Computed values

Within r²SCAN, SrNi2Ga5 (space group Immm) is found to have a mean Bader basin volume (Sr) of 18.6 Å³, a mean Bader basin volume (Ni) of 15.6 Å³ and a mean Bader basin volume (Ga) of 17.5 Å³.

Cu2HfTe2Se (space group C2/m) was studied in r²SCAN, where its mean Bader basin volume (Cu) equals 14.9 Å³, its mean Bader basin volume (Hf) equals 14.3 Å³, its mean Bader basin volume (Te) equals 34.1 Å³ and its mean Bader basin volume (Se) equals 27.1 Å³.

Within r²SCAN, Pt9Cu2Au (space group P4/mmm) is found to have a mean Bader basin volume (Pt) of 15.9 Å³, a mean Bader basin volume (Cu) of 9.9 Å³ and a mean Bader basin volume (Au) of 15.4 Å³.

Within r²SCAN, Ag3RhCl6 (space group P2_1/c) is found to have a mean Bader basin volume (Ag) of 19.4 Å³, a mean Bader basin volume (Rh) of 13.3 Å³ and a mean Bader basin volume (Cl) of 23.6 Å³.